Computed values

We ran PBEsol+DMFT on MnPt2Ni4 in C2/m and found that its computed energy band gap is 0.0 eV.